Mg3Zn2O5 (space group R-3m), -0.8% biaxial strain in the (0001) plane; HSE06; calculated smallest direct gap: 4.779 eV
LaCuGeF (space group P4/nmm); r2SCAN; plasma frequency: 3.43 eV; rms Fermi velocity: 4.80 ×10⁵ m/s; resistivity times mean free path: 20.6 ×10⁻¹⁶ Ω m²; lowest plasma frequency: 0.54 eV; highest plasma frequency: 4.19 eV; resistivity times mean free path along best axis: 13.8 ×10⁻¹⁶ Ω m²